Q: What does r2SCAN give for BiAu5Cu in P4/mmm, No. 123?
A: The resistivity–mean free path product along the worst axis is 12.8 ×10⁻¹⁶ Ω m².

Q: What does r2SCAN give for Ba3Ag2Zn in P4/mmm?
A: The resistivity–mean free path product along the worst axis is 22.2 ×10⁻¹⁶ Ω m².

Q: What does r2SCAN give for CoCaLi3N3 in R-3, No. 148?
A: The resistivity–mean free path product along the worst axis is 210 ×10⁻¹⁶ Ω m² and the spin polarization P of the electric current is 100 %.

Task: estimate the r2SCAN result for Ni4Zr2HfGe4 in Immm, No. 71.
Answer: resistivity–mean free path product along the worst axis 75.7 ×10⁻¹⁶ Ω m²

Task: estimate the r2SCAN result for Pd5V in Cmmm, No. 65.
Answer: resistivity–mean free path product along the worst axis 19.6 ×10⁻¹⁶ Ω m²

Q: What does r2SCAN give for InPt8Ca3 in R3m, No. 160?
A: The resistivity–mean free path product along the worst axis is 21.7 ×10⁻¹⁶ Ω m².

Q: What does r2SCAN give for Ga3Pd12W in P4/mmm, No. 123?
A: The resistivity–mean free path product along the worst axis is 48.2 ×10⁻¹⁶ Ω m².

Q: What does r2SCAN give for AuNdGe in P63mc, No. 186?
A: The resistivity–mean free path product along the worst axis is 94.1 ×10⁻¹⁶ Ω m².

Task: estimate the r2SCAN result for LaY3Au4 in R-3m.
Answer: resistivity–mean free path product along the worst axis 17.2 ×10⁻¹⁶ Ω m²

Q: What does r2SCAN give for Sr2Ir2Al3 in C2/m?
A: The resistivity–mean free path product along the worst axis is 41.6 ×10⁻¹⁶ Ω m².

Task: estimate the r2SCAN result for Ni6Fe3Mn in P21/m, No. 11.
Answer: resistivity–mean free path product along the worst axis 14.4 ×10⁻¹⁶ Ω m² and spin polarization P of the electric current 77 %

Task: estimate the r²SCAN+rVV10 result for Ba2NiIr in R3m.
Answer: resistivity–mean free path product along the worst axis 115 ×10⁻¹⁶ Ω m² and spin polarization P of the electric current 48 %